Simulation summary

According to DFT (r2SCAN), MgPd2Al in P4/mmm has a unit cell volume (Z = 1) of 60.00 Å³.
At the hybrid DFT (HSE06) level, CeLuPaO6 in Cmcm shows a unit cell volume of 456.1 Å³, a number of atoms in the cell of 36 and a volume per atom of 12.67 Å³.
According to MS2, mixed-valence perovskite CsAuBr3 has a unit cell volume (Z = 4) of 692.0 Å³.
At the rVV10 level, Bi8S9 in R-3m shows a unit cell volume (hexagonal axes) of 1422 Å³ and a number of atoms in the cell of 51.
According to DFT-PBEsol, Mg6CdO7 in R-3m has a unit cell volume (hexagonal axes) of 414.4 Å³ and a number of formula units Z of 3.
According to DFT (r2SCAN), La3Al in Cmcm has a unit cell volume of 516.8 Å³ and a number of formula units Z of 4.
At the DFT (r2SCAN) level, Ag3F8 in P21/c shows a unit cell volume (22 atoms) of 299.0 Å³.
At the DFT (r2SCAN) level, Zr5Sb3N in P63/mcm shows a unit cell volume (Z = 2) of 354.6 Å³.
According to r2SCAN+U, Fe3Cr7O16 in P1 has a unit cell volume of 258.7 Å³ and a number of formula units Z of 1.
According to HISS, Zr2B in R3m has a unit cell volume (hexagonal axes) of 307.0 Å³, a number of formula units Z of 6 and a volume per atom of 17.05 Å³.
At the MACE-MPA-0 (machine-learned potential) level, Nb2MoRu in P4/mmm shows a unit cell volume of 65.96 Å³ and a number of atoms in the cell of 4.
At the SevenNet-l3i5 (machine-learned potential) level, CaZrCu2 in P4/mmm shows a unit cell volume (Z = 1) of 78.93 Å³.
At the DFT (r2SCAN) level, Zr3N4 in P21/m shows a unit cell volume (14 atoms) of 196.8 Å³.
According to MACE-MPA-0+D3(BJ) (machine-learned potential), Nb2Ir2GaBi in I-42d has a unit cell volume (24 atoms) of 469.4 Å³.
According to revPBE, NaCrSi2O6 in C2/c has a unit cell volume of 444.8 Å³ and a number of formula units Z of 4.
At the DFT (r2SCAN) level, Nb9B2N8 in P-6m2 shows a unit cell volume of 201.8 Å³ and a number of atoms in the cell of 19.